{"formula": "Sn6Ge5Si", "sg": "P3m1", "case": "-2.4% biaxial strain in the (0001) plane, other dimensions held", "xc": "r²SCAN", "average nearest-neighbor distance ⟨d_NN⟩ [Å]": 2.577, "d_min(Ge–first shell) [Å]": 2.471, "distance from Ge to its farthest first-shell neighbor [Å]": 2.634}
{"formula": "La2Rh2AlSi", "sg": "P4mm", "case": "on the lattice of La2Co2AlSi", "xc": "r²SCAN", "average nearest-neighbor distance ⟨d_NN⟩ [Å]": 2.630, "⟨d⟩ from the Rh site to its 4 NNs [Å]": 2.417}
{"formula": "Ca2Co2BSi", "sg": "Immm", "case": "(100) in-plane biaxial strain of -3%, no out-of-plane cell relaxation", "xc": "r²SCAN", "average nearest-neighbor distance ⟨d_NN⟩ [Å]": 2.129, "d_min(B–first shell) [Å]": 1.769, "distance from B to its farthest first-shell neighbor [Å]": 1.769}
{"formula": "monoclinic AgCNS", "case": "[100], [010] shear strain component = +6.75%", "xc": "r²SCAN", "average nearest-neighbor distance ⟨d_NN⟩ [Å]": 1.524, "d_min(Ag–first shell) [Å]": 2.101, "distance from Ag to its farthest first-shell neighbor [Å]": 2.139}
{"formula": "AgZnGa", "sg": "P3m1", "case": "(11-20) face, t_film = 4.4 Å", "xc": "r²SCAN", "average nearest-neighbor distance ⟨d_NN⟩ [Å]": 2.647, "z_max − z_min of the slab's atomic positions [Å]": 3.238, "minimum nearest-neighbour distance [Å]": 2.608}
{"formula": "Mg3Cd3Se2Te4", "sg": "P3m1", "case": "(0001) in-plane biaxial strain of +1%, no out-of-plane cell relaxation", "xc": "r²SCAN", "average nearest-neighbor distance ⟨d_NN⟩ [Å]": 2.732, "d_min(Te–first shell) [Å]": 2.793, "distance from Te to its farthest first-shell neighbor [Å]": 2.856}
{"formula": "ZrTi2SSe5", "sg": "P3m1", "case": "at the lattice parameters of ZrSn2SSe5", "xc": "r²SCAN+rVV10", "average nearest-neighbor distance ⟨d_NN⟩ [Å]": 2.616, "⟨d⟩ from the Ti site to its 6 NNs [Å]": 2.612}
{"formula": "Al4N2PAs", "sg": "P3m1", "case": "at the lattice parameters of Ga4N2PAs", "xc": "r²SCAN", "average nearest-neighbor distance ⟨d_NN⟩ [Å]": 2.081, "mean distance between the Al site and its first-shell neighbors [Å]": 2.153}
{"formula": "V2MoGe2", "sg": "P4/mbm", "case": "(110) in-plane biaxial strain of +2%, no out-of-plane cell relaxation", "xc": "r²SCAN", "average nearest-neighbor distance ⟨d_NN⟩ [Å]": 2.535, "d_min(Mo–first shell) [Å]": 2.569, "distance from Mo to its farthest first-shell neighbor [Å]": 2.600}